Computed values

1. orthorhombic CuSeCl [Cmce, no. 64]: r2SCAN+rVV10 in-plane effective electron mass m*_e,∥ 0.39 m_e, density-of-states mass of conduction electrons 2.6 m_e, N_c at room temperature 1e+20 cm⁻³, E(next same-spin CB) − E(lowest CB) 0.00 eV, hole effective mass m_h* 0.49 m_e, in-plane hole mass 0.34 m_e
2. tetragonal Ag14InBi [P4/mmm, no. 123]: r²SCAN maximum ρλ over the transport axes 16.0 ×10⁻¹⁶ Ω m²
3. orthorhombic ordered HfGe0.5Si0.5 [Amm2, no. 38]: r²SCAN average interband dielectric loss factor ε″ over the 800–2500 nm band 39
4. cubic K3OI [Pm-3m, no. 221], temperature: 900, bands: hse06, carriers: holes, doping: 19: r2SCAN's bands fitted to HSE06's (with spin-orbit coupling) HSE06 band gap of the underlying bands, including spin–orbit coupling 2.29 eV
5. NbP2Se7 [Pbam]: r2SCAN+rVV10 formation enthalpy -0.4 eV/atom
6. CuBeGaSe3 [Cm], holes: r2SCAN with spin–orbit coupling (remark: The undoped crystal's own electrons and holes change the coefficient by 10 μV/K or more up to 10¹⁸ per cm³ at 900 K, and the second set's often at heavier doping and lower temperature too. Those values hang on the gap, and on giving electrons and holes the same relaxation time. r2SCAN usually makes a gap too narrow. HSE06 gives these bands a gap of 1.78 eV) maximum PF/τ at room temperature 13 ×10¹⁰ W/(m K² s), maximum PF/τ at 600 K 23 ×10¹⁰ W/(m K² s), maximum PF/τ at 900 K 31 ×10¹⁰ W/(m K² s)
7. monoclinic Te2O5 [P21, no. 4], (0 0 1) slab, O-terminated, with Te beneath: r²SCAN outward shift δz of outer O atoms with respect to mid-slab 0.00 Å
8. glassy Ta2O5–SiO2–TiO2–Ga2O3 (54 mol% Ta2O5, 20.6 mol% SiO2, 20.6 mol% TiO2, 4.8 mol% Ga2O3): r2SCAN+rVV10 (remark: a learned potential made the glass) Cahill–Pohl κ_min at room temperature 0.78 W m⁻¹ K⁻¹, Cahill–Pohl κ_min(T → ∞) 0.84 W m⁻¹ K⁻¹, v_L 4.16 km s⁻¹, S-wave velocity 2.32 km s⁻¹
9. triclinic CsCeHg2Br8 [P-1, no. 2]: r2SCAN+rVV10 electric field gradient V_zz at Cs -5.63 ×10²¹ V/m², η of the EFG at Cs 0.40, absolute value of the nuclear quadrupole coupling constant of cesium 0.467 MHz, highest pure quadrupole resonance frequency of cesium 0.098 MHz
10. alpha-NbO(PO4), (0 0 1) slab: r²SCAN surface IP 9.1 eV
11. monoclinic Ca2HgBr6 [C2/m, no. 12]: r2SCAN+rVV10 formation enthalpy -1.7 eV/atom
12. Mg3BiSb [P3m1]: r²SCAN ordinary index of refraction n_o (E ⊥ c) 3.495, n_c 3.740
13. trigonal AgZnCrF6 [P-31c, no. 163], at 300 K: r2SCAN+U κ-weighted median phonon group velocity for transport along the least conductive direction 1.2 km s⁻¹, median phonon scattering time for heat-carrying modes in the direction of poorest heat conduction 4.2 ps
14. tetragonal FeCu4S4 [I-42m, no. 121], +3% uniaxial strain along [001]: r²SCAN lowest zone-centre optic mode frequency (negative when imaginary) 85.89 cm⁻¹
15. triclinic ordered Ge0.1875Si0.8125 [P1, no. 1], point defect Al(Ge), site 1a at 0.5 0.82 0.06: DD-RSH-CAM (0/-1) thermodynamic transition level above the valence band edge 0.03 eV, (0/-1) thermodynamic transition level below the conduction band edge 1.01 eV
16. tetragonal BaAl2Te4 [P4/nbm, no. 125]: ensemble Monte Carlo (on r2SCAN's valleys corrected by HSE06) relative decrease in electron velocity between the peak-velocity field and twice that field 22 %, maximum of the electron velocity–field curve 0.94 10⁷ cm/s, applied field needed to bring electrons to 90% of their highest drift velocity 51 kV/cm, Monte Carlo electron mobility along the field 200 cm2/V·s, field E_p at the maximum of the electron velocity-field characteristic 73 kV/cm, average electron energy at 100 kV/cm 0.316 eV
17. cubic LiTl2AlCl6 [Fm-3m, no. 225]: HSE06 theoretical band gap E_g 5.2 eV
18. rhombohedral Rh2AgSn4 [R-3m, no. 166]: r²SCAN formation enthalpy -0.3 eV/atom
19. hexagonal Hf2GaN [P63/mmc, no. 194], neutral point defect Ga(i), 32-atom cell, from the pure elements: SevenNet-l3i5 (machine-learned potential) E_form 0.2 eV
20. monoclinic Na4Mg4Pb3 [C2/m, no. 12], start: HSE06: G0W0 from HSE06 with spin-orbit coupling energy margin of the topological classification (G0W0) 0.43 eV, E_inv (G0W0, negative for inverted bands) -0.66 eV, lasting inversion energy E_inv at the G_0W_0 level -0.43 eV
21. monoclinic GeMoO4 [C2/m, no. 12]: HSE06 volume 10 Å³ per atom
22. monoclinic Gd(SH)2Cl [P21/m, no. 11]: r2SCAN+rVV10 density-of-states mass of conduction electrons 30 m_e, N_c at room temperature 4.2e+21 cm⁻³, E(next same-spin CB) − E(lowest CB) 0.00 eV, E_CBM(opposite spin) − E_CBM 0.09 eV, hole effective mass m_h* 1.0 m_e, hole density-of-states effective mass 0.97 m_e
23. tetragonal ScMn4Pd15 [P4/mmm, no. 123]: r²SCAN electric field gradient V_zz at Sc -0.12 ×10²¹ V/m², η of the EFG at Sc 0.00, absolute value of the nuclear quadrupole coupling constant of scandium 0.651 MHz, highest pure quadrupole resonance frequency of scandium 0.140 MHz
24. grossite CaAl4O7, point defect V(Al), site 8f at 0.12 0.44 0.74, in the growth that favours it most: r2SCAN with HSE06 band edges formation energy with the Fermi level at midgap 3.61 eV